First-principles data

[r²SCAN] BaPdSn2 (R-3m): reflectivity for light of wavelength 450 nm = 40 %, reflectivity for light of wavelength 550 nm = 41 %, reflectivity for light of wavelength 633 nm = 43 %, reflectivity for light of wavelength 650 nm = 44 %
[r²SCAN] tetragonal Tl2Ra3O6 (I4/mmm): reflectivity for light of wavelength 450 nm = 15 %, reflectivity for light of wavelength 550 nm = 17 %, reflectivity for light of wavelength 633 nm = 17 %, reflectivity for light of wavelength 650 nm = 17 %
[r²SCAN] Sc5TiPt6 (Immm): reflectivity for light of wavelength 450 nm = 20 %, reflectivity for light of wavelength 550 nm = 53 %, reflectivity for light of wavelength 633 nm = 61 %, reflectivity for light of wavelength 650 nm = 62 %
[r²SCAN] rhombohedral Zr2CO (R-3m): reflectivity for light of wavelength 450 nm = 43 %, reflectivity for light of wavelength 550 nm = 64 %, reflectivity for light of wavelength 633 nm = 71 %, reflectivity for light of wavelength 650 nm = 72 %
[r²SCAN] Ir4PtIn5 (P4/mmm): reflectivity for light of wavelength 450 nm = 43 %, reflectivity for light of wavelength 550 nm = 46 %, reflectivity for light of wavelength 633 nm = 52 %, reflectivity for light of wavelength 650 nm = 53 %
[r²SCAN] La8CoNiIr2 (Cmmm): reflectivity for light of wavelength 450 nm = 41 %, reflectivity for light of wavelength 550 nm = 50 %, reflectivity for light of wavelength 633 nm = 60 %, reflectivity for light of wavelength 650 nm = 60 %
[r²SCAN] monoclinic Y6S5 (C2/m): reflectivity for light of wavelength 450 nm = 50 %, reflectivity for light of wavelength 550 nm = 65 %, reflectivity for light of wavelength 633 nm = 69 %, reflectivity for light of wavelength 650 nm = 70 %
[r²SCAN] tetragonal NbRu2Ir (P4/mmm): reflectivity for light of wavelength 450 nm = 68 %, reflectivity for light of wavelength 550 nm = 60 %, reflectivity for light of wavelength 633 nm = 58 %, reflectivity for light of wavelength 650 nm = 59 %
[r²SCAN] monoclinic Sr2Cu2Al3 (C2/m): reflectivity for light of wavelength 450 nm = 52 %, reflectivity for light of wavelength 550 nm = 52 %, reflectivity for light of wavelength 633 nm = 54 %, reflectivity for light of wavelength 650 nm = 55 %
[r²SCAN] tetragonal WMoSn (I4/mmm): reflectivity for light of wavelength 450 nm = 57 %, reflectivity for light of wavelength 550 nm = 58 %, reflectivity for light of wavelength 633 nm = 58 %, reflectivity for light of wavelength 650 nm = 57 %
[r²SCAN] tetragonal SrSc4Ni5 (P4/mmm): reflectivity for light of wavelength 450 nm = 39 %, reflectivity for light of wavelength 550 nm = 40 %, reflectivity for light of wavelength 633 nm = 45 %, reflectivity for light of wavelength 650 nm = 49 %
[r²SCAN] Chevrel-phase HgMo6S8: reflectivity for light of wavelength 450 nm = 45 %, reflectivity for light of wavelength 550 nm = 41 %, reflectivity for light of wavelength 633 nm = 46 %, reflectivity for light of wavelength 650 nm = 46 %
[r²SCAN] orthorhombic Ca2CoRh2Ir2B4 (Fmmm): reflectivity for light of wavelength 450 nm = 45 %, reflectivity for light of wavelength 550 nm = 48 %, reflectivity for light of wavelength 633 nm = 52 %, reflectivity for light of wavelength 650 nm = 52 %
[r²SCAN] tetragonal YCoIn4Ga (P4/mmm): reflectivity for light of wavelength 450 nm = 63 %, reflectivity for light of wavelength 550 nm = 65 %, reflectivity for light of wavelength 633 nm = 61 %, reflectivity for light of wavelength 650 nm = 60 %
[r²SCAN] monoclinic Ag5AsSe6 (C2/m): reflectivity for light of wavelength 450 nm = 40 %, reflectivity for light of wavelength 550 nm = 33 %, reflectivity for light of wavelength 633 nm = 35 %, reflectivity for light of wavelength 650 nm = 42 %
[r²SCAN] orthorhombic La4RuPt2 (Pbam): reflectivity for light of wavelength 450 nm = 42 %, reflectivity for light of wavelength 550 nm = 48 %, reflectivity for light of wavelength 633 nm = 49 %, reflectivity for light of wavelength 650 nm = 50 %